Simulation summary

At the HSE level, SrZrO3 in Pnma (+3% biaxial strain in the (100) plane) shows a distance from strontium to the furthest atom in its first coordination sphere of 2.967 Å and a lattice strain Δd/d0 of the (100) planes of -2.242 %.